Calculated properties

Compound  Symmetry  System  Functional  Remark  Result
Zr$_2$Ni$_2$GaSb  I$\bar{4}$2d, no. 122  -  r2SCAN + SOC  The undoped crystal's own electrons and holes change the coefficient by 10 μV/K or more up to 10¹⁸ per cm³ at 600 K and up to 10²⁰ at 900 K, and the second set's often at heavier doping and lower temperature too. Those values, of which some even have their sign reversed, hang on the gap, and on giving electrons and holes the same relaxation time. HSE06 gives these bands a gap of 0.71 eV  undoped Seebeck coefficient (600 K) -304 μV/K; undoped Seebeck coefficient (900 K) -265 μV/K
Sr2CaTe3  P-3m1  -  r2SCAN + SOC  -  undoped Seebeck coefficient (a, 900 K) -289 μV/K
BaIn  Pmma, no. 51  -  r²SCAN  -  permittivity at 633 nm (ε1) 3.6; permittivity at 633 nm (ε2) 20
anti-Ruddlesden-Popper Ca4Sb2O  I4/mmm  -  r2SCAN+rVV10  -  mean on site force constant (Ca) 84 N/m; mean on site force constant (Sb) 85 N/m; mean on site force constant (O) 102 N/m
Hf$_3$Al$_3$N  Fd$\bar{3}$m, no. 227  -  r²SCAN  -  elastic constant (C11) 294 GPa; elastic constant (C12) 82.6 GPa; elastic constant (C44) 97.3 GPa
LuPdP  Pnma, no. 62  -  r2SCAN+rVV10  -  bulk modulus 139 GPa
Mg$_{16}$GaAl$_{12}$  Cm, no. 8  -  r²SCAN  metallic, and in good metals electrons carry most of the heat  bulk over shear modulus 2.15; longitudinal sound speed 6.21 km/s; transverse sound speed 3.33 km/s; mean sound speed 3.71 km/s; Debye temperature 411 K; minimum lattice thermal conductivity 0.99 W/(m K)
Y(TeO3)F  P21/m  -  r²SCAN  -  energy above hull 26 meV/atom; cohesive energy 5.29 eV/atom; density 4.45 g/cm³; formation energy with spin-orbit coupling -2.654 eV/atom
Mg$_3$CdTe$_4$  P$\bar{4}$3m, no. 215  cadmium 3d5/2 core state  HSE  -  binding energy from the valence band top 401.84 eV
Cu3Ga  I4/mmm  -  HSE12  -  volume 12.6 Å³/atom
GaGeMoO$_6$  P4$_2$nm, no. 102  -  r2SCAN+U  -  energy above hull 6 meV/atom; density 6.10 g/cm³
SrV$_3$(BO$_3$)$_4$  P1, no. 1  -  r2SCAN+U  -  elastic constant (C24) -20.7 GPa; elastic constant (C25) -10.7 GPa; elastic constant (C26) -41.5 GPa; elastic constant (C34) -35.2 GPa; elastic constant (C35) -42.3 GPa; elastic constant (C36) 11.8 GPa
P4/nmm LaCuOSe(100) on F-43m ZnTe(110)  -  -  r2SCAN+rVV10 with HSE06 band edges  -  valence offset (film less substrate) 0.27 eV; conduction offset (film less substrate) 0.86 eV
La$_3$MgCo  C2/m, no. 12  -  r²SCAN  -  permittivity at 633 nm (ε1) -5.5; permittivity at 633 nm (ε2) 22
Mg$_3$ZnTi$_2$O$_8$  R$\bar{3}$m, no. 166  -  GGA-PBEsol  -  lowest optical phonon at the zone centre (negative if imaginary) 137.8 cm⁻¹; mean electronic relative permittivity 4.144; long-wavelength refractive index (mean over directions) 2.036; birefringence (extraordinary less ordinary index) -0.072
Rb₂PdI₂Cl₂  Pmm2, No. 25  -  HSE  -  calculated least direct gap 2.17 eV; calculated band gap with spin-orbit coupling 1.84 eV; calculated least direct gap with spin-orbit coupling 2.08 eV
Tl2Cu(SeO4)2·6H2O  P21/c  -  r²SCAN  -  bulk modulus 26 GPa
C17H22O5S  P1  -  r2SCAN+rVV10  -  hole mass (at 2° from c) 11 m_e; hole mass (at 17° from the normal to the bc plane) 37 m_e; hole mass (at 13° from [1−10]) 46 m_e
HfTaSn  I4/mmm, no. 139  -  r²SCAN  -  quadrupole coupling size (Ta) 1234 MHz; highest NQR line (Ta) 264 MHz; field gradient Vzz (Sn) -2.84 ×10²¹ V/m²; field gradient's asymmetry (Sn) 0.00
titanium orthosilicate (TiSiO$_4$)  Pmmm, no. 47  (001) in-plane biaxial strain of -2%  PET-OMat-S (machine-learned potential)  -  volume 9.1 Å³/atom
PbICl  Pnma  -  r2SCAN shifted to the HSE06 gap + SOC  -  refractive index at long wavelengths 2.65; electronic permittivity 7.04; refractive index at 589 nm 2.97; birefringence at long wavelengths 0.124; birefringence at 589 nm 0.159; Abbe number 5.2
LaCuGa$_2$  Cmmm, no. 65  -  r²SCAN  -  energy of formation -0.57 eV/atom
Hf2ZrSnS8  P1  -  r2SCAN+D3(BJ)  -  longest distance from Zr to its first shell of neighbours 2.629 Å
Sr₅RhCl₅  C2/m, No. 12  -  HSE  -  calculated band gap 0.40 eV